DFT results

CaBi2NpO8 in Cmmm by r²SCAN → N_3d(E_F) of Ca in states/(eV·Ca atom) 0.005, N_6s(E_F) of Bi in states/(eV·Bi atom) 0.19, N_6p(E_F) of Bi in states/(eV·Bi atom) 0.011, N_6d(E_F) of Np in states/(eV·Np atom) 0.027, N_5f(E_F) of Np in states/(eV·Np atom) 0.36, N_2p(E_F) of O in states/(eV·O atom) 0.12
SnNi2Ca in Pmma by r²SCAN → N_3d(E_F) of Ca in states/(eV·Ca atom) 0.26, N_3d(E_F) of Ni in states/(eV·Ni atom) 0.93, N_5s(E_F) of Sn in states/(eV·Sn atom) 0.061, N_5p(E_F) of Sn in states/(eV·Sn atom) 0.54